When cubic Zr2C is calculated with DFT-r2SCAN, the lattice vibrational free energy at 50 K is 56 meV/atom, the lattice vibrational free energy at 100 K is 55 meV/atom, the lattice vibrational free energy at 200 K is 44 meV/atom, the lattice vibrational free energy at 298 K is 25 meV/atom, the lattice vibrational free energy at 600 K is -71 meV/atom and the lattice vibrational free energy at 1000 K is -256 meV/atom. When Tl2Pb2US6 (space group C2/m) is calculated with r²SCAN+rVV10, the ΔE_f is -0.87 eV atom⁻¹.